Simulation summary

compound, space group, method, remark, result
In6P2As3Sb, "P-4m2, tetragonal", PBEsol, -, volume of the unit cell (Z = 1) 338.7 Å³
NiB31N32, "C2, monoclinic", r²SCAN+rVV10, -, volume of the unit cell 1155 Å³; number of atoms in the cell 128; volume per atom 9.020 Å³
MgCdZnO3, "P3m1, trigonal", SevenNet-l3i5 (machine-learned potential), -, volume of the unit cell (Z = 2) 165.9 Å³
WC, Fm-3m, PBE, -, volume of the unit cell (8 atoms) 83.28 Å³
SrCu2GeO4, I-42m, TM, -, volume of the unit cell 200.1 Å³; number of atoms in the cell 16
AgSiP, "R3m, rhombohedral", HSE06, -, "volume of the unit cell (hexagonal axes, 9 atoms) 187.7 Å³"
SiGe, "P-6m2, hexagonal", OFR2, -, volume of the unit cell 84.28 Å³; number of atoms in the cell 4
Na2Mo3Te4, P-1, r2SCAN, -, volume of the unit cell 466.2 Å³; number of atoms in the cell 18; volume per atom 25.90 Å³
BaPtCd, "P-6m2, hexagonal", TPSS, -, volume of the unit cell 86.30 Å³; number of atoms in the cell 3
YAl3N4, "Cmmm, orthorhombic", PBE, -, volume of the unit cell (Z = 2) 162.7 Å³
RuTiCN, "Amm2, orthorhombic", r2SCAN, -, volume of the unit cell (16 atoms) 158.0 Å³; volume per atom 9.876 Å³
ZrSeTe, "I212121, orthorhombic", PBEsol, -, volume of the unit cell 406.0 Å³; number of formula units Z 4
HoNdMn7Co10, "R3m, rhombohedral", PBE, -, volume of the unit cell (hexagonal axes) 739.3 Å³; number of atoms in the cell 57
FrCsPtH2, "Cmcm, orthorhombic", r2SCAN, -, volume of the unit cell 542.3 Å³; number of atoms in the cell 20
Mn2SbVO6, "P21/c, monoclinic", MACE-MPA-0 (machine-learned potential), not the ground state, volume of the unit cell (Z = 2) 229.4 Å³
ZnUZr22O24N16, "Pm, monoclinic", r²SCANh, -, volume of the unit cell (Z = 1) 913.3 Å³